Calculated properties

Calculations on Sc3HfZn8 (space group P3m1) with r²SCAN yield a resistivity–mean free path product along the worst axis of 18.6 ×10⁻¹⁶ Ω m² and a spin polarization P of the electric current of -30 %.
Calculations on Na₀.₅Ag₀.₅TaO₃/NaTaO₃, coherently strained to (001)-oriented SrTiO₃ with a dielectric-dependent hybrid + SOC (remark: this method failed a lab check: barrier for electrons) yield a band offset CBM(second layer) − CBM(first layer) of 0.116 eV.
Calculations on holes in Te2Se (space group R3m) with HSE06 + SOC yield a Seebeck coefficient at room temperature and a carrier concentration of 1e+18 cm⁻³ of 574 μV K⁻¹, a Seebeck coefficient at room temperature and a carrier concentration of 1e+19 cm⁻³ of 380 μV K⁻¹, a Seebeck coefficient at room temperature and a carrier concentration of 1e+20 cm⁻³ of 215 μV K⁻¹ and a Seebeck coefficient at room temperature and a carrier concentration of 1e+21 cm⁻³ of 97 μV K⁻¹.
Calculations on Ba₃SnS₄ (space group Pmm2, no. 25) (under 2 GPa pressure) with AM05 yield a V/N of 28 Å3/atom.